Calculated properties

r2SCAN+U+rVV10 run on CdFeCl4 [I-4, #82] finished: distance to the next valence band of its spin = 0.94 eV
r²SCAN run on K2Tl2MnO6 [C2/m, #12] finished: distance to the next valence band of its spin = 0.00 eV
r2SCAN+U run on NiIr2F8 [C2/m, #12] finished: distance to the next valence band of its spin = 0.17 eV
r2SCAN+U run on K3V2MoO8 [P-3m1, #164] finished: distance to the next valence band of its spin = 0.11 eV
r2SCAN+U run on LiVO(AsO4) [Pnma, #62] finished: distance to the next valence band of its spin = 0.00 eV
r²SCAN run on YIrF7 [P21/c, #14] finished: distance to the next valence band of its spin = 0.00 eV
r2SCAN+U run on Na3FeIn2O6 [C2/m, #12] finished: distance to the next valence band of its spin = 0.01 eV
r2SCAN+U run on MnF2 [Pa-3, #205] finished: distance to the next valence band of its spin = 0.19 eV
r2SCAN+U run on NiSnTeO6 [P-31c] finished: distance to the next valence band of its spin = 0.11 eV
r2SCAN+U run on AgHgNiF6 [C2/c, #15] finished: distance to the next valence band of its spin = 0.01 eV
r²SCAN run on NaY2OsO6 [P21/c, #14] finished: distance to the next valence band of its spin = 0.02 eV
r²SCAN run on Li2Sc2USe6 [C2/m, #12] finished: distance to the next valence band of its spin = 0.00 eV
r2SCAN+U run on NiSnO3 [R-3, #148] finished: distance to the next valence band of its spin = 0.00 eV
r2SCAN+U run on BaCo(SeO3)2 [Pnma] finished: distance to the next valence band of its spin = 0.00 eV
r²SCAN run on In2IrO6 [P42/mnm] finished: distance to the next valence band of its spin = 0.00 eV
r2SCAN+rVV10 run on K2MnHf2Te6 [C2/m, #12] finished: distance to the next valence band of its spin = 0.00 eV
r2SCAN+rVV10 run on GdScH2Cl4 [P-6m2, #187] finished: distance to the next valence band of its spin = 0.54 eV
r2SCAN+U run on MnFeTi(PO4)3 [R3c, #161] finished: distance to the next valence band of its spin = 0.00 eV
r²SCAN run on Cr2TiS4 [Cm] finished: distance to the next valence band of its spin = 0.28 eV
r2SCAN+rVV10 run on C18H22CuN4O6 [P-1, #2] finished: distance to the next valence band of its spin = 0.72 eV, distance to the valence top of the other spin = 0.63 eV
r2SCAN+U run on MgFeTeO6 [P312, #149] finished: distance to the next valence band of its spin = 0.35 eV
r2SCAN+rVV10 run on Cs2GaNpCl6 [Fm-3m, #225] finished: distance to the next valence band of its spin = 0.00 eV
r2SCAN+U run on AlCrO3 [R-3, #148] finished: distance to the next valence band of its spin = 0.00 eV
r²SCAN run on CeHo3S6 [P21/m, #11] finished: distance to the next valence band of its spin = 0.00 eV, distance to the valence top of the other spin = 0.84 eV